| compound | method | remark | result |
|---|---|---|---|
| NiAl with indium occupying 5 out of 10 aluminum sites | r2SCAN | it fails the test of stability | relative volume of formation -15.0 %; enthalpy of formation from the elements -0.382 eV/atom; formation energy relative to competing phases 0.066 eV/atom |
| Cu3Sn:Zn,In (15 Zn_Cu per 30 Cu sites, 3 In_Sn per 10 Sn sites) | r2SCAN | it fails the test of stability | relative volume of formation -3.79 %; enthalpy of formation from the elements 0.0266 eV/atom; formation energy relative to competing phases 0.1170 eV/atom |
| Cu2Al3:Pd,Zn (1 Pd_Cu per 8 Cu sites, 1 Zn_Al per 12 Al sites) | r2SCAN | - | relative volume of formation 3.09 %; enthalpy of formation from the elements -0.279 eV/atom; formation energy relative to competing phases -0.0092 eV/atom |
| CuSn:Pt,Al (3 Pt_Cu per 10 Cu sites, 5 Al_Sn per 10 Sn sites) | r2SCAN | it fails the test of stability | relative volume of formation 1.33 %; enthalpy of formation from the elements -0.2842 eV/atom; formation energy relative to competing phases 0.1680 eV/atom |
| PtSn2:Fe,In (1 Fe_Pt per 7 Pt sites, 3 In_Sn per 14 Sn sites) | r2SCAN | - | relative volume of formation -3.94 %; enthalpy of formation from the elements -0.468 eV/atom; formation energy relative to competing phases -0.00073 eV/atom |
| AgIn with nickel occupying 2 out of 10 silver sites | r2SCAN | it fails the test of stability | relative volume of formation -5.72 %; enthalpy of formation from the elements -0.0038 eV/atom; formation energy relative to competing phases 0.0923 eV/atom |
| AgIn with Pt on 3 of 10 Ag sites and Ga on 1 of 10 In sites | r2SCAN | it fails the test of stability | relative volume of formation -6.27 %; enthalpy of formation from the elements -0.1880 eV/atom; formation energy relative to competing phases 0.1170 eV/atom |
| Cu2Sb:Zn,In (5 Zn_Cu per 16 Cu sites, 2 In_Sb per 8 Sb sites) | r2SCAN | it fails the test of stability | relative volume of formation -7.47 %; enthalpy of formation from the elements 0.0162 eV/atom; formation energy relative to competing phases 0.103 eV/atom |
| Ni3In:Au,Sb (7 Au_Ni per 18 Ni sites, 3 Sb_In per 6 In sites) | r2SCAN | it fails the test of stability | relative volume of formation -12.0 %; enthalpy of formation from the elements -0.0255 eV/atom; formation energy relative to competing phases 0.11 eV/atom |
| Cu3Al:Fe,Ga (4 Fe_Cu per 18 Cu sites, 1 Ga_Al per 6 Al sites) | r2SCAN | it fails the test of stability | relative volume of formation -4.44 %; enthalpy of formation from the elements -0.121 eV/atom; formation energy relative to competing phases 0.064 eV/atom |
| Cu5Sn4 with aluminum occupying 1 out of 12 tin sites | r2SCAN | - | relative volume of formation -5.65 %; enthalpy of formation from the elements -0.0411 eV/atom; formation energy relative to competing phases 0.0310 eV/atom |
| Pt8Al21 intermetallic | r2SCAN | - | relative volume of formation -1.70 %; enthalpy of formation from the elements -2265 kJ/mol; formation energy relative to competing phases -28.4 kJ/mol; Young's modulus (Y) 184 GPa; volume modulus of elasticity 146 GPa; shear modulus 71 GPa |
| AgIn2 with Pd on 1 of 8 Ag sites and Al on 5 of 16 In sites | r2SCAN | it fails the test of stability | relative volume of formation -1.69 %; enthalpy of formation from the elements -0.0385 eV/atom; formation energy relative to competing phases 0.081 eV/atom |
| Cu10Sn3 with antimony occupying 3 out of 6 tin sites | r2SCAN | - | relative volume of formation -9.79 %; enthalpy of formation from the elements 0.0619 eV/atom; formation energy relative to competing phases 0.0739 eV/atom |
| PtBi2 intermetallic | r2SCAN | - | relative volume of formation -11.41 %; enthalpy of formation from the elements -79.95 kJ/mol; formation energy relative to competing phases -26.34 kJ/mol; Young's modulus (Y) 96.900 GPa; volume modulus of elasticity 90.3 GPa; shear modulus 36.7 GPa |
| Ni3In:Pt,Sn (2 Pt_Ni per 18 Ni sites, 2 Sn_In per 6 In sites) | r2SCAN | - | relative volume of formation -12.6 %; enthalpy of formation from the elements -0.142 eV/atom; formation energy relative to competing phases 0.065 eV/atom |
| Ni5Ga3 with indium occupying 1 out of 9 gallium sites | r2SCAN | - | relative volume of formation -16.3 %; enthalpy of formation from the elements -0.318 eV/atom; formation energy relative to competing phases 0.023 eV/atom |
| Ni3Ga7 with Pd on 1 of 6 Ni sites and In on 4 of 14 Ga sites | r2SCAN | it fails the test of stability | relative volume of formation -10.62 %; enthalpy of formation from the elements -0.2763 eV/atom; formation energy relative to competing phases 0.0681 eV/atom |
| CuGa2 with lead occupying 3 out of 14 gallium sites | r2SCAN | it fails the test of stability | relative volume of formation -3.82 %; enthalpy of formation from the elements 0.0283 eV/atom; formation energy relative to competing phases 0.101 eV/atom |
| CuBi with Al on 6 of 12 Bi sites | r2SCAN | it fails the test of stability | relative volume of formation 1.24 %; enthalpy of formation from the elements 0.0552 eV/atom; formation energy relative to competing phases 0.23 eV/atom |
| Ag9In4:Au,Zn (11 Au_Ag per 36 Ag sites, 3 Zn_In per 16 In sites) | r2SCAN | - | relative volume of formation -4.72 %; enthalpy of formation from the elements -0.124 eV/atom; formation energy relative to competing phases 0.020 eV/atom |
| AuSn2 intermetallic | r2SCAN | - | relative volume of formation 1.76 %; enthalpy of formation from the elements -49.5 kJ/mol; formation energy relative to competing phases -12.3 kJ/mol |
| Ag3Sn:Ni,Bi (4 Ni_Ag per 18 Ag sites, 1 Bi_Sn per 6 Sn sites) | r2SCAN | it fails the test of stability | relative volume of formation -7.68 %; enthalpy of formation from the elements 0.0246 eV/atom; formation energy relative to competing phases 0.11 eV/atom |
| Cu3Sn:Pt,Pb (6 Pt_Cu per 30 Cu sites, 2 Pb_Sn per 10 Sn sites) | r2SCAN | it fails the test of stability | relative volume of formation -8.46 %; enthalpy of formation from the elements -0.0967 eV/atom; formation energy relative to competing phases 0.11 eV/atom |